DFT results

Task: estimate the r2SCAN+rVV10 shifted to the HSE06 gap result for Fr4OsO4 (space group I4/m).
Answer: refractive index extrapolated to infinite wavelength 2.03, ε_∞ 4.12, refractive index at 589 nm 2.11, long-wavelength birefringence 0.119, birefringence at 589 nm 0.109 and direct optical absorption onset E_onset at 1 μm⁻¹ 2.83 eV